First-principles data

| Compound | Symmetry | Method | Calculated band gap volume deformation potential [eV] | Calculated direct-gap volume deformation potential aV [eV] |
|---|---|---|---|---|
| PbHfS₃ | Pnma | DFT (r2SCAN) | 3.24 | 3.17 |